| Compound | Symmetry | Method | Result |
|---|---|---|---|
| rhombohedral MgScAlO4 | R3m, #160 | r2SCAN | unit cell volume (hexagonal axes, Z = 3) 225.7 Å³; volume per atom 10.75 Å³ |
| Nb2C | Pnma | PBEsol | unit cell volume 165.2 Å³; number of formula units Z 4; volume per atom 13.77 Å³ |
| orthorhombic AuAlS2 | Pccm, #49 | r2SCAN+D3(BJ) | unit cell volume (Z = 2) 175.9 Å³ |
| tetragonal Ra3Fe2O6 | I4/mmm, #139 | r2SCAN+U | unit cell volume (Z = 2) 367.4 Å³ |
| monoclinic W2O5 | C2/c, #15 | r2SCAN | unit cell volume 326.8 Å³; number of atoms in the cell 28 |
| orthorhombic Ba3Ga2Sb4 | Pnma, #62 | HSEsol | unit cell volume (Z = 4) 1214 Å³ |
| monoclinic ordered Hf0.5Zr0.5SnS4 | Pm, #6 | r2SCAN+D3(BJ)-ATM | unit cell volume (12 atoms) 277.8 Å³; volume per atom 23.15 Å³ |
| orthorhombic Sr3ZrSn2O9 | Cmmm, #65 | rigid-ion Morse (force field) | unit cell volume (Z = 2) 413.4 Å³ |
| wurtzstannite Cu2CdGeS4 | - | PBEsol | unit cell volume 309.9 Å³; number of formula units Z 2; volume per atom 19.37 Å³ |
| orthorhombic AgGaTe2 | Pna2_1, #33 | HSE06 | unit cell volume 494.7 Å³; number of formula units Z 4 |
| trigonal Pb3ZnS3Se | P3m1, #156 | LDA | unit cell volume 226.7 Å³; number of atoms in the cell 8 |
| orthorhombic YbPdZn | Pnma, #62 | r2SCAN | unit cell volume (12 atoms) 231.0 Å³ |
| monoclinic LaSbS2Br2 | P2_1/c, #14 | PBEsol | unit cell volume (Z = 8) 1312 Å³ |
| cubic CoMn7 | Fm-3m, #225 | PBEsol | unit cell volume 329.2 Å³; number of atoms in the cell 32; volume per atom 10.29 Å³ |
| tetragonal Zr2Mn | I4/mcm, #140 | PBE | unit cell volume 230.2 Å³; number of atoms in the cell 12; volume per atom 19.18 Å³ |
| tetragonal CoPt2Si6 | I4/mmm, #139 | PBE | unit cell volume 271.0 Å³; number of atoms in the cell 18 |
| hexagonal CsCa4AsO3 | P-6m2, #187 | r2SCAN | unit cell volume (9 atoms) 227.5 Å³ |
| cubic Mn3AsF12 | Im-3m, #229 | PBE+U | unit cell volume 516.8 Å³; number of atoms in the cell 32 |
| orthorhombic TaCl2I2 | Immm, #71 | r2SCAN+D3(BJ) | unit cell volume (20 atoms) 607.0 Å³ |
| HfMoRu | P4mm | r2SCAN | unit cell volume 197.5 Å³; number of atoms in the cell 12 |
| tetragonal Mg3Sc4Hf | P4/mmm, #123 | PET-MAD-S 1.6 (machine-learned potential) | unit cell volume 188.8 Å³; number of formula units Z 1; volume per atom 23.60 Å³ |
| orthorhombic Cu2HgSiSe2S2 | Fmm2, #42 | HSE06 | unit cell volume (Z = 4) 676.4 Å³ |
| monoclinic MoCu3RuNi3 | Cm, #8 | PBEsol | unit cell volume 379.1 Å³; number of formula units Z 4 |
| tetragonal Ca2Cd3Se4S | I-4m2, #119 | HSE06 | unit cell volume (20 atoms) 613.2 Å³ |